Computed values

[RPA@r²SCAN] hexagonal PtSe2 (P63/mmc, hexagonal): energy relative to the P21/c phase = 381.7 meV per atom